{"formula": "AuRhF5", "sg": "C2/c", "xc": "r2SCAN", "b-axis hole effective mass [m₀]": 2.0, "valence-band hole effective mass at an angle of 3° to the reciprocal axis c* [m₀]": 2.5, "hole effective mass at 3° from the a axis [m₀]": 4.8}